First-principles data

GGA-PBEsol run on Pd3In (Pm-3m), Bi substituting for Pd, 1 in 24 finished: density of states N(E) averaged over approximately E_F ± 0.4 eV = 0.508 states/eV per atom
MACE-MPA-0 (machine-learned potential) run on magnesium beryllium oxide (Mg2BeO3) (Cc) finished: softest optical mode frequency at q = 0 (negative if unstable) = 157.6 cm^-1
r2SCAN with HSE06's shift run on amorphous Al0.7Hf0.22Si0.08O0.93N0.48 (remark: a learned potential made the glass) finished: calculated optical band gap E_g from the Tauc plot = 4.287 eV, real part of the refractive index at 633 nm = 1.971
HSE06 run on Rb3HgO(PO4) (Cm) finished: calculated minimum vertical gap between the valence and conduction bands = 4.18 eV
r²SCAN run on potassium rhodium oxide (KRh2O4) (Pm) finished: Fermi-level spin polarization = 0.0 %
r²SCAN run on Sc4GeCSb (Cmcm) finished: absorptive part ε_2 of the interband dielectric function averaged from 800 to 2500 nm = 17
r2SCAN+rVV10 run on Cs2TiCl2F4 (C2/m) finished: electron effective mass along a direction 2° from [100] = 20 m0, m_e* along b = 31 m0
r²SCAN run on zirconium tin boride (Zr5Sn3B) (P6_3/mcm) finished: plasma frequency ω_p = 2.7 eV, Fermi velocity v_F (rms) = 0.34 ×10⁶ m/s, logarithmic average phonon frequency ω_log = 15 meV, Allen–Dynes root-mean-square phonon frequency ω_2 = 22 meV, λ⟨(ħω)²⟩ = 170 meV², energy below which phonons contribute 50% of the EPC constant λ = 14 meV
PET-OMat-S (machine-learned potential) run on Ni2CuGa3 intermetallic (P-3m1), constrained to the Ni2CuAl3 lattice finished: softest optical mode frequency at q = 0 (negative if unstable) = 91.42 cm^-1
r²SCAN run on magnesium scandium niobium nitride (Mg2ScNb3N6) (C2/m) finished: mean Mg Bader volume = 4.6 Å^3, mean Sc Bader volume = 8.5 Å^3, mean Nb Bader volume = 10.7 Å^3, mean N Bader volume = 12.9 Å^3
r2SCAN+rVV10 with HSE06 band edges run on spinel Er2MgSe4, Tm_Er defect, at the chemical potential limit most favorable to the defect finished: formation energy ΔE_f with the Fermi level at the center of the bandgap = 0.00 eV
r²SCAN run on calcium bismuth scandium oxide (CaBi2ScO6) (R3) finished: energy above the convex hull = 92 meV atom⁻¹, cohesive energy (E_coh) = 4.98 eV/atom, volumetric mass density = 6.88 g/cm³, formation enthalpy with spin-orbit coupling = -2.117 eV/atom
r²SCAN run on Bi2TeO6 (P2_1/c) finished: formation energy per atom = -1.24 eV/atom
r²SCAN run on sodium tantalum niobium nitride (NaTaNb2N4) (Pmma), (011) surface plane finished: E_vac − E_F = 3.17 eV
r²SCAN run on Ca2Cu2Sn intermetallic (Cmmm) (remark: doubtful: it relaxed to a cell whose proportions differ from the given one's by over 8%) finished: formation energy per atom = -0.34 eV/atom
r²SCAN run on ZrNiPd intermetallic (C2/m) finished: bare conduction-electron plasma energy E_p = 3.57 eV, smallest eigenvalue of the unscreened plasma frequency tensor = 2.92 eV, energy of the lowest-lying plasmon = 11.22 eV, solar absorptance α_s (opaque) = 49 %, T_vis of a 10 nm film = 30 %, bandwidth of hyperbolic dispersion = 0.00 eV